Simulation summary

orthorhombic NiGe [Pnma, No. 62] by r²SCAN => mean net atomic charge of Ni from Bader analysis -0.16 e, mean net atomic charge of Ge from Bader analysis 0.16 e